Calculated properties

compound; space group; theory; remark; result
YRh2 on AlGaN2(0001); -; r2SCAN with HSE06 band edges; this method failed its lab check; "electron barrier 1.73 eV; hole barrier 2.45 eV"
(011)-oriented monoclinic Ag₂MgGeTe₄ surface; Pc, monoclinic; r2SCAN+rVV10; -; surface energy 0.31 J/m²
orthorhombic Na₂CuVF₇; Pnma, orthorhombic; r2SCAN+U; -; "electrons per atom (filled shells, Cu 3d) 9.1; band centre from the valence band top (filled shells, Cu 3d) -2.50 eV; electrons per atom (filled shells, V 3d) 2.9; band centre from the valence band top (filled shells, V 3d) -2.58 eV; electrons per atom (filled shells, F 2p) 5.7; band centre from the valence band top (filled shells, F 2p) -4.94 eV"
Zr2Ni3Sn2; R3m; DFT (r2SCAN); -; "colour CIELAB (L*) 74; colour CIELAB (a*) -1; colour CIELAB (b*) 2; colour CIELAB (C*) 2"
Nb2Co2In; P4/mbm; SevenNet-0 (machine-learned potential); -; volume 15.5 Å³ per atom
K₃Bi (0001) (P6₃/mmc)/ZrS₂ (0001) (P-3m1); -; r2SCAN+rVV10 with HSE06 band edges; -; valence offset (film less substrate) 1.31 eV
tetragonal PbSnGeCl₆; P4₂nm, tetragonal; r2SCAN+rVV10; -; "electrons per atom (filled shells, Ge 4s) 1.9; band centre from the valence band top (filled shells, Ge 4s) -6.27 eV; electrons per atom (filled shells, Ge 4p) 1.5; electrons per atom (filled shells, Cl 3p) 5.4; band centre from the valence band top (filled shells, Cl 3p) -3.00 eV"
monoclinic Hg₃Tl₆SeS₂; C2/m, monoclinic; r2SCAN+rVV10; -; mean interband ε2 from 800 to 2500 nm 2.5